DFT results

[hybrid DFT (HSE06)] orthorhombic Cu2 Li1 O2 [Pnma, #62]: computed direct band gap = 2.56 eV